Computed values

With r2SCAN+D4, we obtain for TiO(OH)2 in Amm2, No. 38 a polar well depth of 45.6 meV atom⁻¹ and a barrier height ΔE for switching the polarization from +P to −P of 45.6 meV atom⁻¹.

With r2SCAN+rVV10, we obtain for Mg(OH)F in Pnma, No. 62 a polar well depth of 0.0 meV atom⁻¹ and a barrier height ΔE for switching the polarization from +P to −P of 0.0 meV atom⁻¹.

With r2SCAN, an upper bound, we obtain for SbF3 in Aea2, No. 41 a polar well depth of 31.5 meV atom⁻¹ and a barrier height ΔE for switching the polarization from +P to −P of 33.2 meV atom⁻¹.

Calculations on LiUSiO5 in Pnma with r2SCAN, an upper bound yield a polar well depth of 0.0 meV atom⁻¹ and a barrier height ΔE for switching the polarization from +P to −P of 0.0 meV atom⁻¹.

With r2SCAN+rVV10, an upper bound, we obtain for CaSn2F6 in Fmm2, No. 42 a polar well depth of 57.2 meV atom⁻¹ and a barrier height ΔE for switching the polarization from +P to −P of 57.2 meV atom⁻¹.

With r2SCAN+rVV10, an upper bound, we obtain for TlCl3 in I4/mmm, No. 139 a polar well depth of 0.0 meV atom⁻¹ and a barrier height ΔE for switching the polarization from +P to −P of 0.0 meV atom⁻¹.

With r2SCAN+rVV10, we obtain for KNbOBr4 in C2, No. 5 a polar well depth of 12.6 meV atom⁻¹ and a barrier height ΔE for switching the polarization from +P to −P of 12.6 meV atom⁻¹.

With r2SCAN+D4, we obtain for BiAlTe3 in P63mc a polar well depth of 129.3 meV atom⁻¹.